When Rb3Tm(BO3)2 [P-3m1] is calculated with r²SCAN (remark: 4f levels left out), the energy above hull is 0.0 meV/atom and the density is 4.78 g/cm³.

When La2NiCuO6 [R-3] is calculated with PET-OMat-S (machine-learned potential) (remark: without LO-TO splitting), the top optical phonon is 540 cm⁻¹.

We ran r²SCAN+rVV10 on Rb2TeCl2F4 [I4/mmm] and found that its energy above hull is 88 meV/atom, its cohesive energy is 3.40 eV/atom, its density is 3.15 g/cm³ and its formation energy with spin-orbit coupling is -2.248 eV/atom.

When Cs2KRuOF5 [I4mm] is calculated with r²SCAN shifted to the HSE06 gap, the refractive index at 589 nm (across c) is 1.58 and the refractive index at 589 nm (along c) is 1.73.

We ran RS-DDH on XeC2O4F2 [C2/m] and found that its calculated band gap is 7.4 eV.

When C3H3MnNaO6 [P213] is calculated with r²SCAN+U+rVV10, the calculated band gap is 3.8 eV.

When Cu_{i} in cubic BAs is calculated with HSE, the transition level above valence band (+1/0) is 1.79 eV and the transition level below conduction band (+1/0) is 0.04 eV.

When Ti4InC2 [R-3m] is calculated with r²SCAN, the energy of formation is -0.7 eV per atom.

We ran r²SCAN on the Fe3Ge (111) surface [Pm-3m] (top layer Fe3Ge, then Fe3Ge) and found that its moment within spheres of topmost atoms (Fe) is 2.86 μB.

When Ag2P2O7 [C2/m] (shear strain of +3.38% between the [001] and [010] directions) is calculated with MACE-MPA-0 (machine-learned potential), the energy relative to the unstrained cell is 1.428 meV/atom and the shear stress is 0.986 GPa.

When the 2D heterostructure BiTeCl/WTe2 is calculated with r²SCAN+rVV10 (remark: unreliable, as it has next to no gap), the binding energy is 12.19 meV/Å², the spacing is 3.545 Å and the interface dipole is 0.085 eV.

We ran r²SCAN on Ca4Al6O13 [I-43m] and found that its shear modulus is 35 GPa and its Young's modulus is 95 GPa.

When TlPSSe2 [Immm] is calculated with B3PW91, the lowest optical phonon at the zone centre (negative if imaginary) is 14.23 cm⁻¹.

When amorphous B59N41 at 3.486 g/cm³ is calculated with r²SCAN+rVV10 (remark: a learned potential made the glass), the Young's modulus is 738.558 GPa, the mean coordination is 4.340, the mean bond length is 1.579 Å, the formation energy is -0.522 eV/atom and the pressure is 43.332 GPa.

When CoTeCl [P-1] (cell parameters taken from CoSeCl) is calculated with DD-RSH-CAM, the calculated smallest direct gap is 2.083 eV.

We ran r²SCAN on a hole trapped by its own lattice distortion in P4ON6 [Pnnm] and found that its trapping energy is 0.50 eV, its level above valence band is 1.16 eV, its distortion energy is 0.66 eV and its hopping barrier is 0.16 eV.

We ran r²SCAN+rVV10 on BiP2O6 [Ccce] and found that its density is 4.35 g/cm³, its energy above competing phases is 68 meV/atom and its cohesive energy is 5.04 eV/atom.

We ran r²SCAN+rVV10 on HoAs(100) covered by ZrSi(010) and found that its work of separation is 1.25 J/m², its shortest distance across is 2.59 Å and its contact potential is 0.505 eV.

When a-Ge33Se37S30 is calculated with r²SCAN+rVV10 (remark: a learned potential made the glass), the density is 3.522 g/cm³, the Young's modulus is 16.886 GPa, the mean coordination is 2.663, the mean bond length is 2.314 Å and the formation energy is -0.227 eV/atom.

When n-type carriers in HfS2 [P6_3/mmc] is calculated with r²SCAN + spin-orbit coupling, the highest power factor over relaxation time (300 K) is 15 ×10¹⁰ W/(m K² s), the highest power factor over relaxation time (600 K) is 42 ×10¹⁰ W/(m K² s) and the highest power factor over relaxation time (900 K) is 79 ×10¹⁰ W/(m K² s).

We ran r²SCAN with HSE06 band edges on V_{Pt} in CuPt2S4 [P2/m] (Wyck. 1h, x/a = 0.5, y/b = 0.5, z/c = 0.5, allowed chemical potentials that minimize the defect's E_f) (remark: further charges may be stable) and found that its formation energy with Fermi level at valence band top (charge +1) is 2.19 eV and its formation energy with Fermi level at valence band top (charge -2) is 2.70 eV.

We ran r²SCAN on Pb2ZrSnO6 [R3] and found that its bulk modulus is 120 GPa.

We ran r²SCAN on Sc3NiC4 [Immm] and found that its interband ε2 (0.5 eV) is 22, its interband ε2 (0.75 eV) is 20, its interband ε2 (1 eV) is 27, its interband ε2 (1.25 eV) is 36, its interband ε2 (1.5 eV) is 20 and its interband ε2 (2 eV) is 11.

We ran HSE on KCeGaS4 [P2_1/m] and found that its calculated least direct gap is 1.26 eV and its calculated band gap with spin-orbit coupling is 1.17 eV.